Simulation summary

DFT-PBEsol run on BaCdO8SSe (space group P1, #1) finished: volume of the unit cell (12 atoms) = 167.4 Å³
DFT (r2SCAN) run on BLiN4Si2 (space group Pc, #7) finished: volume of the unit cell (16 atoms) = 133.6 Å³
MACE-MPA-0 (machine-learned potential) run on HoOs2Sn2 (space group I4/mmm, #139) finished: volume of the unit cell (10 atoms) = 216.2 Å³
HSE06+D3 run on Zr3SSe5 (space group P31m) finished: volume of the unit cell (9 atoms) = 229.6 Å³
MACE-MPA-0 (machine-learned potential) run on Fe2PdRu (space group P4/mmm, #123) finished: volume of the unit cell = 54.71 Å³, number of atoms in the cell = 4
HISS run on CaGaPt2Sr (space group C2, #5) finished: volume of the unit cell = 226.0 Å³, number of formula units Z = 2, volume per atom = 22.60 Å³
PET-OMat-S (machine-learned potential) run on GaIn3Sb4 (space group P-43m, #215) finished: volume of the unit cell = 279.0 Å³, number of formula units Z = 1, volume per atom = 34.87 Å³
BEEF-vdW run on C15 HfZn2 finished: volume of the unit cell (Z = 8) = 401.0 Å³
DFT-PBEsol run on TmZn (space group Pm-3m) finished: volume of the unit cell = 41.38 Å³, number of atoms in the cell = 2
PET-OMat-S (machine-learned potential) run on In4P3Sb (space group R3m, #160) finished: volume of the unit cell (hexagonal axes) = 690.5 Å³, number of formula units Z = 3, volume per atom = 28.77 Å³
GFN1-xTB (tight binding) run on Ni3RuSi8 (space group R-3m, #166) finished: volume of the unit cell (hexagonal axes) = 548.8 Å³, number of atoms in the cell = 36
ωB97X run on F6IrKRb2 (space group Fm-3m, #225) finished: volume of the unit cell (40 atoms) = 726.1 Å³